DFT results

With dielectric-dependent PBE0, we obtain for amorphous Si0.7Sc0.3O1.13N0.48 on GaN (remark: a learned potential made the glass) a calculated band gap of the dielectric of 6.16 eV.

With dielectric-dependent PBE0, we obtain for a-La₀.₇Zr₀.₃ON₀.₄₃ deposited on 4H-SiC (remark: a learned potential made the glass) a calculated band gap of the dielectric of 3.69 eV.